Simulation summary

| formula | space group | case | method | remark | result | experiment |
|---|---|---|---|---|---|---|
| C₂MgN₃Ti₄ | P6₃/mmc, #194 | - | r²SCAN | - | E_f -1.3 eV per atom | - |
| FeNiRh2Pt | P21/m | - | HSE | - | calculated bandgap 0.0 eV | - |
| Al₆CuGa | P4/mmm, #123 | - | r²SCAN | - | ε_2^inter(3 eV) 10; ε_2^inter(5 eV) 2.8 | - |
| tetragonal KAgO(101)/hexagonal MoSe₂(0001) interface | - | - | r2SCAN+rVV10 | - | ideal work of separation 0.245 J m⁻²; minimum interfacial distance 3.09 Å; interface dipole Δ -1.34 eV | - |
| ThGa2 | P6/mmm | - | r²SCAN | - | Bader volume averaged over Th sites 25.0 Å³; Bader volume averaged over Ga sites 20.8 Å³ | - |
| Hf4Ga3 | P6/mmm | - | r²SCAN | - | modulus of rigidity 99.2 GPa; E 236 GPa; Poisson's ratio 0.19; crystallographic density D_x 11.9 g/cc; bulk modulus 126 GPa; Ranganathan–Ostoja-Starzewski anisotropy index 0.03 | - |
| Ag₃AlSr₂Zn₄ | P4̄m2, #115 | - | r²SCAN | - | C11 82.8 GPa; C12 33.5 GPa; C13 54.3 GPa; C33 79.2 GPa; C44 19.3 GPa; C66 11.1 GPa | - |
| AlMn₃V₂ | Cmmm, #65 | - | r²SCAN | - | average formation energy E_f for a vacancy set 2.12 eV | - |
| Y6ZnGe2S14 | P3 | (10-10) surface, ending in half a plane of Zn over 2 S, from the bulk band edges | HSE | - | VBM depth below vacuum 6.1 eV | - |
| PdTe₄V | Cm, #8 | - | rev-vdW-DF2 | - | average volume per atom 25 Å3/atom | - |
| Sc₃CoC₄/InAlAs₂(110) | - | - | r2SCAN with HSE06 band edges | this method failed its lab check | Φ_Bn 0.51 eV; Φ_Bp 0.85 eV | - |
| Pb3O4 | P42/mbc | - | AM05 | - | a 8.925 Å; unit-cell parameter c 6.692 Å | a = 8.806, c = 6.564 Å (tetragonal) |
| GaSe on Bi2Te3 | - | - | r2SCAN+rVV10 | - | interfacial binding energy (E_b) 12.68 meV Å⁻²; vertical distance between the layers 3.602 Å | - |
| Co₄Ni₄Pt | I4/mmm, #139 | - | r²SCAN | - | μ_Co 2.02 Bohr magnetons; μ_Ni 0.76 Bohr magnetons; μ_Pt 0.35 Bohr magnetons | - |
| Cu₄Ge₄Y₃ | Immm, #71 | - | r²SCAN | - | ε_2^inter(0.5 eV) 56; ε_2^inter(0.75 eV) 38; ε_2^inter(1 eV) 30; ε_2^inter(1.25 eV) 24; ε_2^inter(1.5 eV) 15; ε_2^inter(2 eV) 12 | - |
| CuAu-I ordered As₂GaIn | - | vacant As site | HSE | - | (1+/0) CTL above the VBM 0.70 eV; (1+/0) CTL below the CBM 0.00 eV | - |
| AgAuLa | Immm, #71 | - | r²SCAN | - | Bader volume averaged over La sites 22.6 Å³; Bader volume averaged over Ag sites 23.3 Å³; Bader volume averaged over Au sites 27.5 Å³ | - |
| zinc blende beryllium sulfide | F4̄3m, #216 | vanadium substituting for Be, at the defect's most favorable μ limit | r2SCAN with HSE06 band edges | - | E_form at the VBM (q = +3) 0.60 eV; E_form at the VBM (q = +2) -0.13 eV; E_form at the VBM (q = +1) -0.17 eV; E_form at the VBM (q = 0) 2.15 eV; E_form at the VBM (q = -1) 6.17 eV; E_form at the VBM (q = -2) 11.11 eV | - |
| AsCaCu | P6₃/mmc, #194 | Cu-on-Ca antisite, at the defect's most favorable μ limit | r2SCAN with HSE06 band edges | - | midgap formation energy 0.42 eV | - |
| CuIrLa₂O₆ | C2/m, #12 | - | r²SCAN | - | b-axis electron effective mass 1.1 m_e; conduction-band effective mass along c 9.0 m_e | - |
| PrGa | Cmcm | - | r²SCAN | - | Pr 5d orbital occupancy per atom 2.0; occupied Pr 5d band centre relative to E_F -1.29 eV; Ga 4s orbital occupancy per atom 1.1; occupied Ga 4s band centre relative to E_F -5.87 eV; Ga 4p orbital occupancy per atom 2.3; occupied Ga 4p band centre relative to E_F -1.47 eV | - |
| GaIn₂Mg₄ | Cmcm, #63 | - | r²SCAN | - | In-5s N(E_F) per eV per In atom 0.10; In-5p N(E_F) per eV per In atom 0.45; Ga-4s N(E_F) per eV per Ga atom 0.041; Ga-4p N(E_F) per eV per Ga atom 0.87 | - |
| Na₂O₇PbV₂ | R32, #155 | - | r2SCAN shifted to the HSE06 gap | - | index of refraction at 589 nm for light polarized perpendicular to the c-axis 1.92; index of refraction for c-polarized light (589 nm) 1.87 | - |
| AsLu₂N | R3̄m, #166 | - | r²SCAN | - | E_f -1.7 eV per atom | - |